Calculations on F on O's site in TiGeO4 (Cmmm) (site 4h at 0.2 0 0.5) with r2SCAN with HSE06 band edges (remark: further charges may be stable) yield a unpaired electrons (charge +1) of 0.00 and a unpaired electrons (charge 0) of 1. With DFT (r2SCAN), we obtain for PbGaSbO6 (P-31c) a nearest neighbours (Ga–O) of 1.97 Å, a nearest neighbours (Sb–O) of 1.98 Å and a nearest neighbours (Pb–O) of 2.20 Å. With DFT (r2SCAN), we obtain for hexagonal HoGaO₃ (P6₃cm) a density of 7.75 g/cm³ and an energy above competing phases of 30 meV/atom. With hybrid DFT (HSE06), we obtain for Hf2ZrN2 (R-3m) a calculated band gap of 0.00 eV. Calculations on Sr vacancy in tetragonal SrTiO3 (I4/mcm) (in the growth that favours it most) with r2SCAN with HSE06 band edges (remark: further charges may be stable; By its imaginary polar vibration the perfect crystal would distort at 0 K, and these numbers are for the undistorted form) yield a formation energy with Fermi level in mid gap of 1.20 eV. Calculations on SrAgSCl (R-3m) with r2SCAN+rVV10 yield an energy above hull of 43 meV/atom, a cohesive energy of 4.09 eV/atom and a density of 4.40 g/cm³. With hybrid DFT (HSE06), we obtain for a silicon-for-arsenic substitution neighboring a gallium vacancy in GaAs (remark: Si_As–v_Ga can rearrange into a lower defect; v_Ga can rearrange into a lower defect) a binding energy (positive if they attract) (Si_As(-1) + v_Ga(-1) → Si_As–v_Ga(-2)) of 0.36 eV and a binding energy (positive if they attract) (Si_As(-1) + v_Ga(-2) → Si_As–v_Ga(-3)) of -0.31 eV. Calculations on Pt₂IrS₆ (C2/m) with r2SCAN+rVV10 yield an absorption of a small sphere in water (400 to 700 nm) of 9.5 μm²/μm³ and an absorption of a small sphere in water (700 to 1350 nm) of 4.7 μm²/μm³. Calculations on HfZrRh6 (P4/mmm) with DFT (r2SCAN) yield a permittivity at 633 nm (ε1) of -12 and a permittivity at 633 nm (ε2) of 20. With r2SCAN and r2SCAN+rVV10, we obtain for BaAu₂GeSe₄ (I222) a static permittivity of 13.0. With r2SCAN+rVV10, we obtain for the orthorhombic LaLuO₃(100)/cubic ZnGa₂O₄(110) interface a work of separation of 2.58 J/m², a shortest distance across of 1.86 Å and an interface dipole of -1.88 eV. With hybrid DFT (HSE06), we obtain for Ta6O (C2/m) a density of states within about 0.4 eV of the Fermi level of 0.411 states/eV per atom. With DFT (r2SCAN), we obtain for AcAuAsH (P3m1) an energy above hull of 0.0 meV/atom, a cohesive energy of 3.94 eV/atom, a density of 10.31 g/cm³ and a formation energy with spin-orbit coupling of -0.906 eV/atom. With DFT (r2SCAN), we obtain for LaPt₆B₂ (P6/mmm) a field gradient Vzz (La) of 16.7 ×10²¹ V/m², a field gradient's asymmetry (La) of 0.00, a quadrupole coupling size (La) of 83.1 MHz, a highest NQR line (La) of 17.8 MHz and a field gradient's asymmetry (B) of 0.00. Calculations on NbAuLi (Cmme) (at 12 GPa) with DFT (r2SCAN) yield a lattice constant a of 3.953 Å, a lattice constant b of 3.949 Å, a lattice constant c of 11.15 Å, a density of 11.32 g/cm³, a mean distance to the nearest neighbour of 2.604 Å and a shortest distance from Nb to its first shell of neighbours of 2.794 Å. With r2SCAN + spin-orbit coupling, we obtain for electrons in DyMgIn (P6̄2m) (remark: The undoped crystal's own electrons and holes change the coefficient by 10 μV/K or more up to 10²¹ per cm³ at 300 K, up to 10²¹ at 600 K and up to 10²¹ at 900 K, and the second set's often at heavier doping and lower temperature too. Those values hang on the overlap, and on giving electrons and holes the same relaxation time. r2SCAN can close a real gap. In the DFT code and without spin-orbit coupling, HSE06 gives these bands no gap) a highest power factor over relaxation time (300 K) of 2.1 ×10¹⁰ W/(m K² s), a highest power factor over relaxation time (600 K) of 8.2 ×10¹⁰ W/(m K² s) and a highest power factor over relaxation time (900 K) of 14 ×10¹⁰ W/(m K² s). Calculations on a fluorine-for-sulfur substitution in ordered BaSe₀.₈S₀.₂ (Immm) with r2SCAN+rVV10 with HSE06 band edges yield a transition level above valence band (+1/0) of 2.80 eV and a transition level below conduction band (+1/0) of 0.04 eV. Calculations on a copper-on-tantalum antisite defect in Cu₆TaNbSe₈ (F4̄3m) with r2SCAN with HSE06 band edges yield a unpaired electrons (charge +1) of 1, a unpaired electrons (charge -1) of 3 and a unpaired electrons (charge -2) of 2. With DFT (r2SCAN), we obtain for ScSi₂ (Cmcm) (+1.5% shear strain between [010] and [100]) a density of states within about 0.2 eV of the Fermi level of 0.357 states/eV per atom, an energy relative to the unstrained cell of 0.991 meV/atom and a shear stress of 1.246 GPa. Calculations on YCu4Sn (F-43m) with DFT (r2SCAN) yield an energy of formation of -0.20 eV per atom. With DFT (r2SCAN), we obtain for HfPd3 (R-3m) a permittivity at 633 nm (ε1) of 20 and a permittivity at 633 nm (ε2) of 26. With r2SCAN+rVV10, we obtain for Ag₂SiTe₃ (Cmc2₁) a calculated band gap of 0.85 eV. With r2SCAN+rVV10, we obtain for Zn₃AsBr₃ (Pm) a volume of 26.6 Å³ per atom. With r2SCAN+U, we obtain for Y₅Mo₂O₁₂ (C2/m) an elastic constant (C44) of 60.1 GPa, an elastic constant (C55) of 84.0 GPa, an elastic constant (C66) of 62.6 GPa, an elastic constant (C15) of -2.6 GPa, an elastic constant (C25) of 4.8 GPa and an elastic constant (C35) of -4.0 GPa.